Computed values

ScHfSb (P4/nmm) (wavelength: 775, thickness: 10) was studied in r²SCAN+rVV10, where its CIELAB yellow-blue coordinate b* equals 2, its CIELAB chroma equals 3, its flat-surface absorptance averaged over the solar spectrum equals 50 %, its luminous transmittance in daylight (10 nm film) equals 34 %, its spectral bandwidth of optical hyperbolicity equals 0.00 eV and its 775 nm reflectivity contrast between light polarizations equals 3 points.